DFT results

SO3 in P21/c, electrons
functional: HSE06 + SOC
Seebeck coefficient α for a doping density of 1e+18/cm³ at 600 K: -550 μV/K
Seebeck coefficient α for a doping density of 1e+19/cm³ at 600 K: -353 μV/K
Seebeck coefficient α for a doping density of 1e+20/cm³ at 600 K: -169 μV/K
Seebeck coefficient α for a doping density of 1e+21/cm³ at 600 K: -42 μV/K

rhombohedral BiAsSe$_{3}$ in R3m, rhombohedral, hole-type charge carriers
functional: r2SCAN + SOC
remark: The undoped crystal's own electrons and holes change the coefficient by 10 μV/K or more up to 10¹⁹ per cm³ at 600 K and up to 10²⁰ at 900 K, and the second set's often at heavier doping and lower temperature too. Those values, of which some even have their sign reversed, hang on the gap, and on giving electrons and holes the same relaxation time. r2SCAN usually makes a gap too narrow. HSE06 gives these bands a gap of 0.46 eV
Seebeck coefficient α for a doping density of 1e+19/cm³ at 600 K: 411 μV/K
Seebeck coefficient α for a doping density of 1e+20/cm³ at 600 K: 255 μV/K
Seebeck coefficient α for a doping density of 1e+21/cm³ at 600 K: 93 μV/K

trigonal erbium oxysulfide (Er$_{2}$O$_{2}$S) in P-3m1, trigonal, hole-type charge carriers
functional: DFT-HSE06
Seebeck coefficient α for a doping density of 1e+18/cm³ at 600 K: 687 μV/K
Seebeck coefficient α for a doping density of 1e+19/cm³ at 600 K: 488 μV/K
Seebeck coefficient α for a doping density of 1e+20/cm³ at 600 K: 291 μV/K
Seebeck coefficient α for a doping density of 1e+21/cm³ at 600 K: 104 μV/K

LiGa(NH2)4 in P21, holes
functional: HSE06 + SOC
Seebeck coefficient α for a doping density of 1e+18/cm³ at 600 K: 711 μV/K
Seebeck coefficient α for a doping density of 1e+19/cm³ at 600 K: 513 μV/K
Seebeck coefficient α for a doping density of 1e+20/cm³ at 600 K: 316 μV/K
Seebeck coefficient α for a doping density of 1e+21/cm³ at 600 K: 132 μV/K

monoclinic BaSr(CO$_{3}$)$_{2}$ in C2/c, monoclinic, hole-type charge carriers
functional: HSE06 + SOC
Seebeck coefficient α for a doping density of 1e+18/cm³ at 600 K: 739 μV/K
Seebeck coefficient α for a doping density of 1e+19/cm³ at 600 K: 541 μV/K
Seebeck coefficient α for a doping density of 1e+20/cm³ at 600 K: 343 μV/K
Seebeck coefficient α for a doping density of 1e+21/cm³ at 600 K: 146 μV/K

monoclinic La$_{2}$ScInO$_{6}$ in P2$_{1}$/c, monoclinic, hole-type charge carriers
functional: r2SCAN + SOC
Seebeck coefficient α for a doping density of 1e+18/cm³ at 600 K: 687 μV/K
Seebeck coefficient α for a doping density of 1e+19/cm³ at 600 K: 490 μV/K
Seebeck coefficient α for a doping density of 1e+20/cm³ at 600 K: 300 μV/K
Seebeck coefficient α for a doping density of 1e+21/cm³ at 600 K: 150 μV/K

tetragonal zinc indium telluride (ZnIn$_{2}$Te$_{4}$) in P-42m, tetragonal, hole-type charge carriers
functional: r2SCAN + SOC
remark: The undoped crystal's own electrons and holes change the coefficient by 10 μV/K or more up to 10¹⁸ per cm³ at 900 K, and the second set's often at heavier doping and lower temperature too. Those values hang on the gap, and on giving electrons and holes the same relaxation time. r2SCAN usually makes a gap too narrow. HSE06 gives these bands a gap of 1.23 eV
Seebeck coefficient α for a doping density of 1e+18/cm³ at 600 K: 546 μV/K
Seebeck coefficient α for a doping density of 1e+19/cm³ at 600 K: 355 μV/K
Seebeck coefficient α for a doping density of 1e+20/cm³ at 600 K: 197 μV/K
Seebeck coefficient α for a doping density of 1e+21/cm³ at 600 K: 83 μV/K

paracelsian (barium aluminosilicate), hole-type charge carriers
functional: r2SCAN + SOC
remark: The holes are so heavy that they may hop rather than move in bands, which the calculation assumes
Seebeck coefficient α for a doping density of 1e+18/cm³ at 600 K: 834 μV/K
Seebeck coefficient α for a doping density of 1e+19/cm³ at 600 K: 636 μV/K
Seebeck coefficient α for a doping density of 1e+20/cm³ at 600 K: 438 μV/K
Seebeck coefficient α for a doping density of 1e+21/cm³ at 600 K: 240 μV/K